Calculated properties

formula	space group	functional	result
SeS3I	P-1	r2SCAN+rVV10	volume of the conventional unit cell (Z = 4) 626.0 Å³
GaIn₂P₃	P3m1, trigonal	DFT (PBEsol)	volume of the conventional unit cell 141.7 Å³; number of atoms in the cell 6
bismuth ferrite	P2₁3, cubic	r2SCAN+U	volume of the conventional unit cell (20 atoms) 265.4 Å³; volume per atom 13.27 Å³
ZrGeTe4	Cmc21	DFT (PBE)	volume of the conventional unit cell (Z = 4) 767.5 Å³
Ag₂PdSm	P4/mmm, tetragonal	DFT (r2SCAN)	volume of the conventional unit cell 80.44 Å³; number of formula units Z 1
Ga3As2P	I-4m2	DFT (PBE)	volume of the conventional unit cell (Z = 2) 272.5 Å³
CoPt₄	I4/m, tetragonal	DFT (PBEsol)	volume of the conventional unit cell (Z = 2) 142.8 Å³
BaFeZnAs2	Pnma	DFT (PBE)	volume of the conventional unit cell 450.4 Å³; number of atoms in the cell 20; volume per atom 22.52 Å³
SrHfSe3	I4/mcm	hybrid DFT (HSE06)	volume of the conventional unit cell (20 atoms) 532.1 Å³; volume per atom 26.61 Å³
PdGeTe4	P2/m	r2SCAN+rVV10	volume of the conventional unit cell 159.6 Å³; number of formula units Z 1; volume per atom 26.60 Å³
Ba₂IrO₃	Immm, orthorhombic	SevenNet-0 (machine-learned potential)	volume of the conventional unit cell (12 atoms) 218.5 Å³
Mg₁₅O₄₈Sn₁₆Zn	R3, rhombohedral	r2SCANh	volume of the conventional unit cell (hexagonal axes) 2686 Å³; number of formula units Z 3; volume per atom 11.19 Å³
C₆H₆NO₆P	P2₁, monoclinic	r2SCAN+rVV10	volume of the conventional unit cell 388.4 Å³; number of formula units Z 2; volume per atom 9.710 Å³
AgCuHgI₄	I4̄, tetragonal	hybrid DFT (HSE06)	volume of the conventional unit cell 518.8 Å³; number of atoms in the cell 14
Cu₄S₄Ti	I4̄2m, tetragonal	DFT (LDA)	volume of the conventional unit cell (18 atoms) 292.1 Å³
AuCrF₃	P4mm, tetragonal	r2SCAN+U	volume of the conventional unit cell (Z = 16) 1177 Å³
CuOTl	P4₃22, tetragonal	DFT (r2SCAN)	volume of the conventional unit cell (Z = 4) 247.4 Å³
AuOs₂Sb₃Zr₃	Imm2, orthorhombic	DFT (PBEsol)	volume of the conventional unit cell 383.6 Å³; number of atoms in the cell 18
C₆H₁₆Cl₂N₂	P2₁/c, monoclinic	r2SCAN+rVV10	volume of the conventional unit cell (Z = 2) 473.2 Å³; volume per atom 9.100 Å³
potassium pentafluoroaluminate	P4/mmm, tetragonal	hybrid DFT (HSE06)	volume of the conventional unit cell (8 atoms) 132.9 Å³
Ag₂MnSn	Fm3̄m, cubic	MACE-MPA-0 (machine-learned potential)	volume of the conventional unit cell (Z = 4) 300.1 Å³
Cd₄Hg₃MgTe₈	P3m1, trigonal	DFT (r2SCAN)	volume of the conventional unit cell 563.2 Å³; number of formula units Z 1
AlN	Fm-3m	AFQMC	volume of the conventional unit cell (8 atoms) 66.37 Å³; volume per atom 8.296 Å³
MgS₂Sn₄Te₃	I4/mmm, tetragonal	DFT (PBEsol)	volume of the conventional unit cell (20 atoms) 543.8 Å³